Within PET-OMat-S (machine-learned potential), NiCoSi2 (space group P4/mmm) is found to have a volume of the conventional unit cell (4 atoms) of 43.78 Å³. Within r²SCAN+rVV10, Fe2Ti5Zr6HfSe4 (space group Cm) is found to have a volume of the conventional unit cell of 633.4 Å³, a number of formula units Z of 2 and a volume per atom of 17.59 Å³. Ga3B2P5 (space group Imm2) was studied in GGA-PBEsol, where its volume of the conventional unit cell equals 324.9 Å³, its number of atoms in the cell equals 20 and its volume per atom equals 16.25 Å³. Within r²SCAN, Mo2W3Nb3 (space group Cmm2) is found to have a volume of the conventional unit cell of 264.2 Å³ and a number of formula units Z of 2. Within MACE-MPA-0 (machine-learned potential), Al4GeO8 (space group C2/m) is found to have a volume of the conventional unit cell of 265.4 Å³ and a number of atoms in the cell of 26. Within r²SCAN, In2Ni2La (space group P4/nmm) is found to have a volume of the conventional unit cell (10 atoms) of 205.5 Å³. Within LDA, ScBiAl2O6 (space group R3) is found to have a volume of the conventional unit cell (hexagonal axes) of 304.1 Å³, a number of formula units Z of 3 and a volume per atom of 10.13 Å³. Na2GeS3 (space group Cmc2_1) was studied in r²SCAN+rVV10, where its volume of the conventional unit cell (Z = 4) equals 588.2 Å³ and its volume per atom equals 24.51 Å³. Within MACE-MPA-0 (machine-learned potential), ordered Si0.75Ge0.25 (space group P-4m2) is found to have a volume of the conventional unit cell of 84.27 Å³ and a number of atoms in the cell of 4. Within r²SCAN, SrPdAl (space group Pbcm) is found to have a volume of the conventional unit cell (12 atoms) of 277.2 Å³ and a volume per atom of 23.10 Å³. ZnNi4 (space group I4/m) was studied in GGA-PBEsol, where its volume of the conventional unit cell equals 107.6 Å³ and its number of atoms in the cell equals 10. Within HISS+SOC, SnZrBa2O6 (space group Fm-3m) is found to have a volume of the conventional unit cell of 566.0 Å³, a number of atoms in the cell of 40 and a volume per atom of 14.15 Å³. AlZn4 (space group C2/m) was studied in r²SCAN, where its volume of the conventional unit cell equals 148.7 Å³ and its number of formula units Z equals 2. ZnMg2SSe2 (space group Imm2) was studied in HISS+SOC, where its volume of the conventional unit cell equals 285.0 Å³, its number of formula units Z equals 2 and its volume per atom equals 23.75 Å³. beta-Zr (space group Im-3m) was studied in r²SCAN, where its volume of the conventional unit cell equals 45.84 Å³ and its number of atoms in the cell equals 2. CuSc2Si (space group P2_1/m) was studied in r²SCAN+rVV10, where its volume of the conventional unit cell equals 143.2 Å³ and its number of atoms in the cell equals 8. Within PET-OMat-S+D3(BJ) (machine-learned potential), BiSbSeTe2 (space group Cm) is found to have a volume of the conventional unit cell (20 atoms) of 621.3 Å³ and a volume per atom of 31.06 Å³. Within PET-OMat-S (machine-learned potential), Ti4Si3Ge (space group Fmmm) is found to have a volume of the conventional unit cell (32 atoms) of 481.6 Å³. Within optB86b-vdW, HgSbP (space group P3m1) is found to have a volume of the conventional unit cell (3 atoms) of 74.01 Å³ and a volume per atom of 24.67 Å³. Within GGA-PBE, Sn2NF4I (space group Pmmm) is found to have a volume of the conventional unit cell of 193.2 Å³ and a number of formula units Z of 1. Within GGA-PBE, ordered Cd0.5Mg0.5Te (space group P4/mmm) is found to have a volume of the conventional unit cell (4 atoms) of 112.5 Å³. Within GGA-PBE, Ni2CoSi6 (space group P-3m1) is found to have a volume of the conventional unit cell (9 atoms) of 118.3 Å³ and a volume per atom of 13.14 Å³. La3Te2S (space group P-3m1) was studied in r²SCAN+SOC, where its volume of the conventional unit cell (Z = 1) equals 186.9 Å³ and its volume per atom equals 31.16 Å³. Within r²SCAN+rVV10, CdHgMgCs2Te4 (space group I222) is found to have a volume of the conventional unit cell (36 atoms) of 1355 Å³. Within PET-OMAD-S (machine-learned potential), AlGa6P2As5 (space group Cm) is found to have a volume of the conventional unit cell (Z = 2) of 614.7 Å³. HgAgBa4GeAs (space group P4/mmm) was studied in r²SCAN+rVV10, where its volume of the conventional unit cell (8 atoms) equals 260.6 Å³ and its volume per atom equals 32.57 Å³. InZr2Se3 (space group P-3m1) was studied in LDA (remark: doubtful: it relaxed to a cell whose proportions differ from the given one's by over 8%), where its volume of the conventional unit cell equals 133.4 Å³ and its number of formula units Z equals 1. BeNaSb (space group P6_3/mmc) was studied in r²SCAN+rVV10, where its volume of the conventional unit cell equals 136.4 Å³, its number of formula units Z equals 2 and its volume per atom equals 22.74 Å³. Within r²SCAN, SnZn2S2Se (space group P3m1) is found to have a volume of the conventional unit cell (6 atoms) of 154.9 Å³. Within PET-OMat-S (machine-learned potential), PtWTa2Si2Ge2 (space group Pm) is found to have a volume of the conventional unit cell (Z = 1) of 126.5 Å³. Within PET-OMat-S (machine-learned potential), In2BAs3 (space group Imm2) is found to have a volume of the conventional unit cell (Z = 2) of 281.4 Å³. Within GGA-PBEsol, Mg2ZnHgS4 (space group P-42m) is found to have a volume of the conventional unit cell (8 atoms) of 178.3 Å³ and a volume per atom of 22.28 Å³.